## La4NiZn3 (P4/mmm, #123)
r²SCAN results
absorption of a small sphere in water (400 to 700 nm): 19 μm²/μm³
absorption of a small sphere in water (700 to 1350 nm): 5.7 μm²/μm³

## NiRhAu2 (P4mm)
r²SCAN results
absorption of a small sphere in water (400 to 700 nm): 16 μm²/μm³
absorption of a small sphere in water (700 to 1350 nm): 3.2 μm²/μm³

## Pd3CuZn2 (P4/mmm)
r²SCAN results
absorption of a small sphere in water (400 to 700 nm): 21 μm²/μm³
absorption of a small sphere in water (700 to 1350 nm): 5.4 μm²/μm³

## LaMgCoAl2 (P4/mmm)
r²SCAN results
absorption of a small sphere in water (400 to 700 nm): 12 μm²/μm³
absorption of a small sphere in water (700 to 1350 nm): 4.8 μm²/μm³

## Tl3RhO3 (P21/m)
r2SCAN+rVV10 results
absorption of a small sphere in water (400 to 700 nm): 8.6 μm²/μm³
absorption of a small sphere in water (700 to 1350 nm): 3.8 μm²/μm³

## Zr3Ni2 (Immm, #71)
r²SCAN results
absorption of a small sphere in water (400 to 700 nm): 15 μm²/μm³
absorption of a small sphere in water (700 to 1350 nm): 4.1 μm²/μm³

## La6Ag5Au (Cmmm, #65)
r²SCAN results
absorption of a small sphere in water (400 to 700 nm): 28 μm²/μm³
absorption of a small sphere in water (700 to 1350 nm): 7.7 μm²/μm³

## La2AgAuSn2 (P3m1, #156)
r²SCAN results
absorption of a small sphere in water (400 to 700 nm): 16 μm²/μm³
absorption of a small sphere in water (700 to 1350 nm): 2.3 μm²/μm³

## Pd5Au2In (I4/mmm, #139)
r²SCAN results
absorption of a small sphere in water (400 to 700 nm): 19 μm²/μm³
absorption of a small sphere in water (700 to 1350 nm): 4.2 μm²/μm³

## SrPtGa3 (I4mm)
r²SCAN results
absorption of a small sphere in water (400 to 700 nm): 25 μm²/μm³
absorption of a small sphere in water (700 to 1350 nm): 3.8 μm²/μm³

## Lu2Ir3Si5 (Ibam, #72)
r²SCAN results
absorption of a small sphere in water (400 to 700 nm): 14 μm²/μm³
absorption of a small sphere in water (700 to 1350 nm): 7.0 μm²/μm³

## Ta2WMo (P4/mmm, #123)
r²SCAN results
absorption of a small sphere in water (400 to 700 nm): 14 μm²/μm³
absorption of a small sphere in water (700 to 1350 nm): 4.2 μm²/μm³

## Ba5SrAs4 (Immm)
r2SCAN+rVV10 results
absorption of a small sphere in water (400 to 700 nm): 11 μm²/μm³
absorption of a small sphere in water (700 to 1350 nm): 1.4 μm²/μm³

## Pd5Cu2Sn (I4/mmm, #139)
r²SCAN results
absorption of a small sphere in water (400 to 700 nm): 20 μm²/μm³
absorption of a small sphere in water (700 to 1350 nm): 4.1 μm²/μm³

## SrRhAgAs (P4/nmm)
r²SCAN results
absorption of a small sphere in water (400 to 700 nm): 27 μm²/μm³
absorption of a small sphere in water (700 to 1350 nm): 7.4 μm²/μm³

## Mg2RhGa8 (P4/mmm)
r²SCAN results
absorption of a small sphere in water (400 to 700 nm): 7.4 μm²/μm³
absorption of a small sphere in water (700 to 1350 nm): 2.2 μm²/μm³

## CaPt2Si3 (C2/m, #12)
r²SCAN results
absorption of a small sphere in water (400 to 700 nm): 16 μm²/μm³
absorption of a small sphere in water (700 to 1350 nm): 4.5 μm²/μm³

## Co4BP3 (Pm, #6)
r²SCAN results
absorption of a small sphere in water (400 to 700 nm): 11 μm²/μm³
absorption of a small sphere in water (700 to 1350 nm): 3.1 μm²/μm³

## Hf7Co2As2 (Imm2, #44)
r²SCAN results
absorption of a small sphere in water (400 to 700 nm): 13 μm²/μm³
absorption of a small sphere in water (700 to 1350 nm): 5.2 μm²/μm³

## Sc3P2Te (P63/mmc, #194)
r²SCAN results
absorption of a small sphere in water (400 to 700 nm): 12 μm²/μm³
absorption of a small sphere in water (700 to 1350 nm): 7.3 μm²/μm³

## Cu2HgSnTe2S2 (Fmm2, #42)
r2SCAN+rVV10 results
absorption of a small sphere in water (400 to 700 nm): 9.2 μm²/μm³
absorption of a small sphere in water (700 to 1350 nm): 4.0 μm²/μm³

## CaCuAu4 (C2/m, #12)
r²SCAN results
absorption of a small sphere in water (400 to 700 nm): 24 μm²/μm³
absorption of a small sphere in water (700 to 1350 nm): 4.6 μm²/μm³

## LiCu2Sn (P63/mmc, #194)
r²SCAN results
absorption of a small sphere in water (400 to 700 nm): 14 μm²/μm³
absorption of a small sphere in water (700 to 1350 nm): 11 μm²/μm³

## Ag3Au2Zn3 (Pmmm)
r²SCAN results
absorption of a small sphere in water (400 to 700 nm): 20 μm²/μm³
absorption of a small sphere in water (700 to 1350 nm): 1.1 μm²/μm³

## UFe4Al8 (I4/mmm, #139)
r²SCAN results
absorption of a small sphere in water (400 to 700 nm): 14 μm²/μm³
absorption of a small sphere in water (700 to 1350 nm): 3.9 μm²/μm³

## SrLaMg2 (P4/mmm)
r²SCAN results
absorption of a small sphere in water (400 to 700 nm): 26 μm²/μm³
absorption of a small sphere in water (700 to 1350 nm): 6.5 μm²/μm³

## Sr6Bi2ON (Fm-3m)
r2SCAN+rVV10 results
absorption of a small sphere in water (400 to 700 nm): 5.3 μm²/μm³
absorption of a small sphere in water (700 to 1350 nm): 15 μm²/μm³

## Ca2Pt2Al3 (C2/m, #12)
r²SCAN results
absorption of a small sphere in water (400 to 700 nm): 24 μm²/μm³
absorption of a small sphere in water (700 to 1350 nm): 6.4 μm²/μm³

## Hf6Pt7Al16 (Fm-3m, #225)
r²SCAN results
absorption of a small sphere in water (400 to 700 nm): 10 μm²/μm³
absorption of a small sphere in water (700 to 1350 nm): 5.6 μm²/μm³

## AgGa3Al12 (P4/mmm, #123)
r²SCAN results
absorption of a small sphere in water (400 to 700 nm): 2.2 μm²/μm³
absorption of a small sphere in water (700 to 1350 nm): 0.51 μm²/μm³

## Au4In2Si (P21/m, #11)
r²SCAN results
absorption of a small sphere in water (400 to 700 nm): 14 μm²/μm³
absorption of a small sphere in water (700 to 1350 nm): 3.1 μm²/μm³

## In5S7 (C2/m, #12)
r²SCAN results
absorption of a small sphere in water (400 to 700 nm): 5.9 μm²/μm³
absorption of a small sphere in water (700 to 1350 nm): 6.9 μm²/μm³